According to GGA-PBE, ScIn3O6 (R3) has a cell volume (hexagonal axes, Z = 3) of 385.6 Å³. According to mBEEF, SnSi5N8 (Pm) has a cell volume of 157.3 Å³ and a number of atoms in the cell of 14. According to r²SCAN, Mg3Au2Cu (Cmmm) has a cell volume of 201.3 Å³ and a number of formula units Z of 2. According to r²SCAN, Co6FeMn5 (Cmmm) has a cell volume (Z = 2) of 275.0 Å³. According to rev-vdW-DF2, BiRuTe (P21/c) has a cell volume of 284.3 Å³ and a number of atoms in the cell of 12. According to optB88-vdW, AlScCl6 (C2) has a cell volume (16 atoms) of 380.7 Å³. At the SevenNet-0+D3(BJ) (machine-learned potential) level, SnSi2O6 (C2) shows a cell volume (Z = 2) of 253.4 Å³ and a volume per atom of 14.08 Å³. According to SevenNet-0 (machine-learned potential), FeB-type MnB (Pnma) has a cell volume (Z = 4) of 66.67 Å³.